Calculated properties

PET-MAD-S 1.6 (machine-learned potential) predicts that NaLi2CuTiSe4 in P-42m has a conventional cell volume of 222.0 Å³ and a number of formula units Z of 1.

DFT-PBE gives MnMgF₄ in #123 a conventional cell volume (6 atoms) of 67.22 Å³.